Simulation summary

hexagonal Rh3Te [P6_3/mmc, No. 194]; PBE; net magnetic moment: 0.00 μB/formula unit
monoclinic Ba3Mo2O8 [C2, No. 5]; r2SCAN+U; total magnetic moment per formula unit: 0.00 μ_B